First-principles data

Zn5CdS5Se (space group P3m1)
functional: LDA
conventional cell volume: 243.5 Å³
number of atoms in the cell: 12

Pt8CuCo (space group Cmmm)
functional: HSE06
remark: doubtful
cell volume V: 293.8 Å³
number of atoms in the cell: 20
volume per atom: 14.69 Å³

rock salt CdS
functional: PBE
volume of the conventional unit cell (8 atoms): 166.8 Å³
volume per atom: 20.85 Å³

rock salt LaN (space group Fm-3m)
functional: RPBE
cell volume V: 153.0 Å³
number of formula units Z: 4
volume per atom: 19.12 Å³

Sr2GeNAs (space group P2_1/m)
functional: PET-MAD-S 1.6 (machine-learned potential)
cell volume V: 233.9 Å³
number of formula units Z: 2

WSSe (space group R3m)
functional: GFN1-xTB (tight binding)
cell volume (hexagonal axes): 159.1 Å³
number of atoms in the cell: 9
volume per atom: 17.68 Å³

SrLaAgCu (space group F-43m)
functional: r²SCAN
unit cell volume: 426.9 Å³
number of atoms in the cell: 16

Al2Ca2Ge2Te (space group P3m1)
functional: r²SCAN
unit-cell volume: 172.3 Å³
number of atoms in the cell: 7

Al5V2 (space group P4/mbm)
functional: MACE-MPA-0 (machine-learned potential)
unit cell volume (Z = 2): 220.5 Å³

IrSiS (space group P2_1/c)
functional: r2SCAN+rVV10
cell volume V: 189.8 Å³
number of atoms in the cell: 12
volume per atom: 15.82 Å³

Bi2Cs3Br9 (space group P-3m1)
functional: B3LYP
conventional cell volume: 621.2 Å³
number of atoms in the cell: 14

Mo2RbBr4Cl3 (space group C2)
functional: r2SCAN+rVV10
volume of the conventional unit cell (20 atoms): 546.4 Å³
volume per atom: 27.32 Å³

InGaN2 (space group R3m)
functional: CHGNet 0.3.0 (machine-learned potential)
conventional cell volume (hexagonal axes, 12 atoms): 166.0 Å³

In4ZnCdSe4S4 (space group F-43m)
functional: r²SCAN
conventional cell volume: 1348 Å³
number of formula units Z: 4

HgBr (space group I4/mmm)
functional: optB86b-vdW
cell volume V (8 atoms): 243.6 Å³

AlMo2 (space group P-3m1)
functional: MACE-MPA-0 (machine-learned potential)
volume of the unit cell (3 atoms): 46.19 Å³
volume per atom: 15.40 Å³

beta-HgS
functional: PBE
cell volume V: 217.9 Å³
number of atoms in the cell: 8

CuAl (space group Pm-3m)
functional: LDA
unit cell volume: 25.01 Å³
number of atoms in the cell: 2

AuAgBa2As2 (space group P-6m2)
functional: PBEsol
unit cell volume (Z = 1): 159.6 Å³

Ag2In3MgSr2 (space group I4mm)
functional: MACE-MPA-0 (machine-learned potential)
conventional cell volume: 425.3 Å³
number of formula units Z: 2
volume per atom: 26.58 Å³

NbLaBa2O6 (space group C2/m)
functional: r²SCAN
cell volume V: 323.2 Å³
number of formula units Z: 2

InGaAl2P4 (space group I-4)
functional: BLYP
unit cell volume: 368.6 Å³
number of formula units Z: 2

Ac2SeTeCl2 (space group P-3m1)
functional: r²SCAN
unit cell volume (Z = 1): 178.9 Å³

AlTi2C MAX phase
functional: optB86b-vdW
volume of the unit cell: 110.4 Å³
number of formula units Z: 2